DFT results

[DFT-r2SCAN] AuPt6Fe (P4/mmm): net moment = 0.65 μB per atom
[TM] LuLiS2 (R-3m), (0001)-plane biaxial strain: -3%: hole mass (harmonic mean over directions) = 0.526 m_e, energy relative to the unstrained cell = 21.77 meV/atom, mean in-plane stress, positive in tension = -5.104 GPa
[r²SCAN shifted to the HSE06 gap] ordered Na1.5Li0.5BeH4 (P-3m1): refractive index at 589 nm (across c) = 1.73, refractive index at 589 nm (along c) = 1.71
[DFT-r2SCAN] Ra2CmRuO6 (Fm-3m): energy above hull = 0.0 meV/atom, cohesive energy = 5.59 eV/atom, density = 9.58 g/cm³, net moment = 4 μB per formula unit, formation energy with spin-orbit coupling = -2.584 eV/atom
[DFT-r2SCAN] NbCuO3 (C2/m): elastic Debye temperature = 324.2 K
[r²SCAN + SOC] ZrCuNaS3 (Cmcm) (remark: The undoped crystal's own electrons and holes change the coefficient by 10 μV/K or more up to 10¹⁸ per cm³ at 600 K and up to 10¹⁹ at 900 K, and the second set's often at heavier doping and lower temperature too. Those values hang on the gap, and on giving electrons and holes the same relaxation time. r2SCAN usually makes a gap too narrow. HSE06 gives these bands a gap of 1.40 eV): undoped Seebeck coefficient (a, 600 K) = -65 μV/K, undoped Seebeck coefficient (a, 900 K) = -84 μV/K, undoped Seebeck coefficient (b, 600 K) = -707 μV/K, undoped Seebeck coefficient (b, 900 K) = -387 μV/K, undoped Seebeck coefficient (c, 600 K) = 669 μV/K, undoped Seebeck coefficient (c, 900 K) = 514 μV/K
[r²SCAN+U] TcMnO4Cl (C2/m): volume = 18.6 Å³ per atom
[DFT-r2SCAN] NiSb3 (Im-3), (100) surface, ending in half a plane of Sb over Sb and Ni: outer atoms move out from slab middle (Sb) = 0.02 Å